DFT results

At the PBEsol+DMFT level, hcp Rh (P63/mmc) (at 12 GPa) shows a Sommerfeld coefficient γ of 4.338 mJ/(mol K²). In experiments on Rh (fcc, Fm-3m) at ambient pressure, the Sommerfeld coefficient is 4.9 mJ/(mol K²).
At the DFT-r2SCAN level, Sc4Pt3Cu (R-3m) shows an energy above the hull (EAH) of 7 meV/atom, an E_coh of 5.71 eV per atom, a D(E_F) of 0.54 per eV per atom, an unenhanced Sommerfeld coefficient γ of 10.16 mJ/(mol K²), a density of 9.82 g/cm³ and a formation energy E_f calculated with spin–orbit coupling (SOC) of -1.067 eV per atom.